Computed values

formula & symmetry & functional & cell volume per atom [Å³ per atom] \\
\hline
KCrSe2 & I-42d & DFT (r2SCAN) & 28 \\